Q: What does r2SCAN+U with independent particles and r2SCAN+U's gap give for V2ScO6 (No. 8)?
A: The spread of the onset of absorption between polarisations is 0.16 eV, the electronic permittivity by independent particles is 6.45, the absorption coefficient at 589 nm is 1.45 per μm and the limiting solar efficiency of a film 30 nm thick is 4.1 %.